DFT results

ZnS [#156] by r2SCAN meta-GGA => unit cell volume 939.2 Å³, number of atoms in the cell 48, volume per atom 19.57 Å³
Pd2InGe [P21/m] by r2SCAN meta-GGA => unit cell volume (8 atoms) 145.4 Å³, volume per atom 18.18 Å³
TlMgF3 [Pm-3m] by r2SCAN meta-GGA => unit cell volume (Z = 1) 67.95 Å³
Y(BH4)3 [Fm-3c] by r2SCAN meta-GGA => unit cell volume 1329 Å³, number of formula units Z 8
Ti4NiSb2 [I4/mcm] by r2SCAN meta-GGA => unit cell volume 518.3 Å³, number of formula units Z 4
Co4ZrTaSi4 [#65] by DFT (PBEsol) => unit cell volume 255.0 Å³, number of atoms in the cell 20
Sc5GaN6 [#12] by DFT (PBEsol) => unit cell volume (Z = 2) 261.6 Å³, volume per atom 10.90 Å³
In4BAs3Sb2 [#8] by HSE06 hybrid DFT => unit cell volume 543.9 Å³, number of formula units Z 2